* PbCdSn2TeSe3 (Pmm2): DFT-HSE06 (remark: doubtful: it includes the strain energy of another functional's geometry) E − E(Pmmm ordering) 2.170 meV atom⁻¹